Computed values

BaNb5O13 (No. 57)
functional: DFT-r2SCAN
formation energy: -2.99 eV per atom

In3Al2PSb4 (R3m)
functional: MS0
remark: doubtful: it includes the strain energy of another functional's geometry
formation energy: -0.20 eV per atom

Sc2MnSnC (No. 123)
functional: DFT-r2SCAN
formation energy: -0.67 eV per atom

Ba4SbSe2Br (No. 139)
functional: r2SCAN+rVV10
remark: doubtful: it includes the strain energy of another functional's geometry
formation energy: -2.11 eV per atom

MgZn3O4 (P-4m2)
functional: DFT-r2SCAN
formation energy: -1.93 eV per atom

La3Sc2Al3O12 (No. 230)
functional: DFT-HSE06
formation energy: -3.51 eV per atom

RbCeScSe5 (No. 63)
functional: r2SCAN+rVV10
formation energy: -1.68 eV per atom

triiron tetrasulfide (Fe3S4) (No. 227)
functional: DFT-PBEsol
remark: doubtful
formation energy: -0.51 eV per atom